First-principles data

Formula; Space group; System; Method; Index of refraction at λ = 589 nm (if hν is below the direct bandgap); Birefringence Δn at 589 nm for a photon energy below the direct gap
Tl₂SrCl₄; I4/mmm, #139; gap: HSE06, wavelength: 589, thickness: 500; r²SCAN+rVV10 with independent particles and HSE06's gap, at 589 nm; 2.06; 0.024
zinc thioaluminate; R3̄m, #166; gap: HSE06, wavelength: 589, thickness: 500; r²SCAN with independent particles and HSE06's gap, at 589 nm; 2.35; 0.076
BiAlO₃; Cm, #8; gap: HSE06, wavelength: 589, thickness: 500; r²SCAN with independent particles and HSE06's gap, at 589 nm; 2.32; 0.183
CsTl₄BrF₄; Cmmm, #65; gap: HSE06, wavelength: 589, thickness: 500; r²SCAN+rVV10 with independent particles and HSE06's gap, at 589 nm; 2.05; 0.054
orthorhombic lanthanum rhodate; -; gap: HSE06, wavelength: 589, thickness: 500; r²SCAN with independent particles and HSE06's gap, at 589 nm; 3.13; 0.125
lithium aluminum disulfide; I4̄2d, #122; gap: HSE06, wavelength: 589, thickness: 500; r²SCAN+rVV10 with independent particles and HSE06's gap, at 589 nm; 2.09; 0.011